When Ta2W3 (#166) is calculated with HSE06, the unit cell volume (hexagonal axes) is 247.6 Å³, the number of formula units Z is 3 and the volume per atom is 16.51 Å³.
When Ta2Si (ditantalum silicide) (#140) is calculated with r2SCAN, the unit cell volume (Z = 4) is 192.5 Å³ and the volume per atom is 16.04 Å³.
When MnPt4Cd3 (#47) is calculated with HSE06, the unit cell volume (Z = 1) is 133.2 Å³.
We ran PBEsol on SrZnGa2Sn (#44) and found that its unit cell volume (Z = 2) is 222.0 Å³.
When SiGe3S6Se2 (#1) is calculated with PET-MAD-S 1.6+D3(BJ) (machine-learned potential) (remark: doubtful: it relaxed to a cell whose proportions differ from the given one's by over 8%), the volume of the unit cell (12 atoms) is 324.9 Å³ and the volume per atom is 27.07 Å³.
When SrPdAs (P63/mmc) is calculated with r2SCAN+rVV10, the cell volume V is 140.1 Å³, the number of formula units Z is 2 and the volume per atom is 23.35 Å³.
When InAlAsSb (#25) is calculated with MACE-MPA-0 (machine-learned potential), the volume of the conventional unit cell (4 atoms) is 117.7 Å³ and the volume per atom is 29.44 Å³.
When ordered Hf0.5Ti2.5Ga2 (#83) is calculated with PET-OMat-S (machine-learned potential), the unit-cell volume is 169.9 Å³ and the number of atoms in the cell is 10.